First-principles data

r²SCAN+rVV10 run on Bi2Pd2Sr (P2_1/m) finished: unit-cell volume (Z = 2) = 251.8 Å³, volume per atom = 25.18 Å³
r²SCAN run on CrMgS4Sc (Imma) finished: unit-cell volume = 566.4 Å³, number of formula units Z = 4
r²SCAN run on LiLuPb (F-43m) finished: unit-cell volume = 277.7 Å³, number of atoms in the cell = 12
MACE-MPA-0 (machine-learned potential) run on MoV3 (Cmcm) finished: unit cell volume (Z = 4) = 223.3 Å³
GGA-PBEsol run on Au2CNPb4Rh2 (I4/mmm) finished: unit cell volume (20 atoms) = 403.1 Å³
GGA-PBEsol run on ordered Ga3.5Al0.5N3Sb (Pm) finished: unit cell volume = 242.7 Å³, number of atoms in the cell = 16
r²SCAN run on BaLiP (P-6m2) finished: unit-cell volume (Z = 1) = 76.29 Å³
rev-vdW-DF2 run on Zr2Hf2PtSe10 (P3m1) finished: cell volume = 364.4 Å³, number of atoms in the cell = 15, volume per atom = 24.29 Å³
PET-OMAD-S (machine-learned potential) run on AlAuMg4 (I422) finished: unit cell volume = 241.6 Å³, number of formula units Z = 2
GGA-PBEsol run on ilmenite-type GeO3Zn finished: unit-cell volume (hexagonal axes, Z = 6) = 297.3 Å³, volume per atom = 9.910 Å³
r²SCAN run on Al2TaTi (P2/m) finished: unit cell volume = 67.17 Å³, number of atoms in the cell = 4
AM05 run on La3LuSe6 (Pnnm) finished: volume of the unit cell (40 atoms) = 1055 Å³